Simulation summary

Within r²SCAN, MgPd2Si2 in Fmmm is found to have a distance to the convex hull of 67 meV/atom, a cohesive energy per atom of 4.34 eV atom⁻¹, a total DOS at the Fermi energy of 0.34 per eV per atom, an unenhanced Sommerfeld coefficient γ of 4.05 mJ/(mol K²) and a D_calc of 5.96 g/cc.

Ce₂(CN₂)N₂ in P3̄m1, no. 164 was studied in r²SCAN, where its heat capacity at 50 K and constant volume equals 21.7 J/(mol K), its heat capacity at 100 K and constant volume equals 62.3 J/(mol K), its heat capacity at 200 K and constant volume equals 107.8 J/(mol K), its heat capacity at 298 K and constant volume equals 129.5 J/(mol K), its heat capacity at 600 K and constant volume equals 154.7 J/(mol K) and its heat capacity at 1000 K and constant volume equals 165.2 J/(mol K).